Calculated properties

| Compound | Space group | System | Functional | Remark | Result |
|---|---|---|---|---|---|
| hexagonal As1 Ni1 Y1 (11-28) | #194 | spin-unpolarized | DFT-PBEsol | - | specific surface energy 1.43 J m-2 |
| Fe2OsAl | P4/nmm | - | r2SCAN with spin-orbit coupling, self-consistent | - | MCA constant K from self-consistent r2SCAN calculations -14.92 MJ/m³; E_MCA per magnetic atom (self-consistent r2SCAN+SOC) -2.356 meV |
| orthorhombic P3 Tc1 | #62 | - | r2SCAN + spin-orbit coupling | The undoped crystal's own electrons and holes change the coefficient by 10 μV/K or more up to 10¹⁹ per cm³ at 600 K and up to 10²⁰ at 900 K, and the second set's often at heavier doping and lower temperature too. Those values, of which some even have their sign reversed, hang on the gap, and on giving electrons and holes the same relaxation time. r2SCAN usually makes a gap too narrow. HSE06 gives these bands a gap of 0.90 eV | intrinsic a-axis thermopower at 300 K 83 μV K⁻¹; intrinsic a-axis thermopower at 900 K 22 μV K⁻¹; undoped b-axis Seebeck coefficient at 300 K -285 μV K⁻¹; undoped b-axis Seebeck coefficient at 600 K -200 μV K⁻¹; undoped b-axis Seebeck coefficient at 900 K -160 μV K⁻¹ |
| monoclinic Cl10 H30 Ir2 N10 Pt1 | #12 | - | r2SCAN+rVV10 | - | energy above the ground-state hull 24 meV per atom; cohesive energy per atom 3.51 eV/atom; crystal density 3.23 g/cm3; ΔEf with SOC -0.630 eV/atom |
| cubic Ge4 Ni3 Pt1 Rh4 | #215 | - | OFR2 | - | electronic density of states near the Fermi level (within about 0.4 eV) 0.465 states/eV per atom |
| cubic Ba2 Fe1 La1 O6 | #225 | - | r2SCAN+U | - | Néel temperature 3.9 K; MFA critical temperature Tc 11 K; TCW -48 K; bandwidth of the spin-wave dispersion 5.1 meV |
| wurtzite GaN | P63mc | Cd on Ga's site, in the growth that favours it most | r2SCAN with HSE06 band edges | - | E_form at the VBM (q = 0) 3.96 eV; E_form at the VBM (q = -1) 4.75 eV |
| tetragonal Au4 La1 Y5 | #123 | - | DFT (r2SCAN) | - | formation energy per atom -0.72 eV/atom |
| MoSi2-type Cr2Al | - | under uniaxial strain of +2% in the [100] direction | MS-B86bl | - | theoretical band gap Eg 0.00 eV |
| Fm-3m Co2FeAl(110) on Fm-3m K2Te(110) | - | - | r2SCAN+rVV10 with HSE06 band edges | this method failed a lab check: a barrier's change between two metals on one substrate | n-type SBH 0.494 eV; p-type SBH 2.29 eV |
| tetragonal Cr1 Rh2 V1 | #123 | - | DFT (r2SCAN) | - | plasma frequency 4.21 eV; RMS Fermi velocity 3.79 ×10⁵ m/s; figure of merit ρ0λ 11.3 ×10⁻¹⁶ Ω m²; minimum unscreened plasma frequency 4.09 eV; maximum Drude plasma frequency 4.45 eV; ρλ product along the best axis 10.7 ×10⁻¹⁶ Ω m² |
| monoclinic As2 Bi1 La6 P2 Sb1 | #12 | - | MACE-MPA-0 (machine-learned potential) | - | formation energy per atom -1.39 eV/atom |
| monoclinic Ag3 Al2 Zn3 | #12 | - | DFT (r2SCAN) | - | plasma frequency 6.25 eV; RMS Fermi velocity 10.3 ×10⁵ m/s; figure of merit ρ0λ 13.9 ×10⁻¹⁶ Ω m²; minimum unscreened plasma frequency 5.42 eV; maximum Drude plasma frequency 7.07 eV; ρλ product along the best axis 10.9 ×10⁻¹⁶ Ω m² |
| trigonal Al4 Ga2 N5 P1 | #156 | (11-20) biaxial strain, ε = +0.75% | HSEsol+SOC | - | cell volume per atom 11.9 Å^3/atom |
| trigonal Hg3 Se4 Te2 Zn3 | #156 | - | hybrid DFT (HSE06) | - | theoretical direct band gap 0.561 eV |
| non-crystalline Sb26As23Ge21Te30 | - | - | r2SCAN+rVV10 | a learned potential made the glass | mass per unit volume 5.601 g/cm3; Young modulus 29.240 GPa; mean coordination number ⟨r⟩ 3.003; mean bond distance 2.697 Å; energy of formation from the elements 0.080 eV/atom |
| orthorhombic Cs1 Cu1 Hg1 Se2 | #67 | - | r2SCAN+rVV10 shifted to the HSE06 gap | - | theoretical onset energy in excess of the band gap Eg 0.58 eV; direct-transition absorption onset at α = 10 × 10⁴ cm⁻¹ 2.94 eV; direct absorption coefficient at 589 nm 0.00 per μm; ideal solar cell efficiency η (thickness L = 0.5 μm, direct absorption) 7.2 % |
| orthorhombic CdC10N2H8I2 | #65 | - | hybrid DFT (HSE06) | - | theoretical monolayer bandgap Eg 1.93 eV |
| cubic Ge1 Mg6 O8 | #225 | - | DFT (r2SCAN) | - | energy above the ground-state hull 11 meV per atom; cohesive energy per atom 5.23 eV/atom; crystal density 3.90 g/cm3 |
| tetragonal ordered Pt3In0.5Ga0.5 | #123 | - | DFT (r2SCAN) | - | incompressibility 229 GPa |
| tetragonal Ni2 Sr1 Zn2 | #139 | - | DFT (r2SCAN) | - | imaginary part of the interband dielectric function at 0.5 eV 46; imaginary part of the interband dielectric function at 0.75 eV 26; imaginary part of the interband dielectric function at 1 eV 28; imaginary part of the interband dielectric function at 1.25 eV 30; imaginary part of the interband dielectric function at 1.5 eV 26; imaginary part of the interband dielectric function at 2 eV 20 |
| cubic Hf1 O1 S1 | #198 | p-type carriers | r2SCAN + spin-orbit coupling | - | thermoelectric power (TEP) at 900 K with doping of 1e+18 per cubic centimetre 719 μV K⁻¹; thermoelectric power (TEP) at 900 K with doping of 1e+19 per cubic centimetre 521 μV K⁻¹; thermoelectric power (TEP) at 900 K with doping of 1e+20 per cubic centimetre 326 μV K⁻¹; thermoelectric power (TEP) at 900 K with doping of 1e+21 per cubic centimetre 156 μV K⁻¹ |
| tetragonal Mn1 Pt3 Rh12 | #123 | - | DFT (r2SCAN) | - | average net Bader charge per Mn atom 0.90 e; average net Bader charge per Rh atom 0.00 e; average net Bader charge per Pt atom -0.30 e |
| Sm2OS2 | P21/c | - | DFT (r2SCAN) | - | electronic dielectric constant 5.86; ionic dielectric constant 10.7; optical refractive index 2.42; optical anisotropy Δn 0.089; sub-bandgap reflectance 0.173; high-frequency polarizability α∞ 15.2 Å³ per formula unit |